Ag3PSe4 [C2] by HSE06 → theoretical band-gap energy 1.70 eV
Ca<sub>2</sub>PdO<sub>4</sub> [Cmmm, No. 65] by PBEsol+DMFT → theoretical band-gap energy 1.94 eV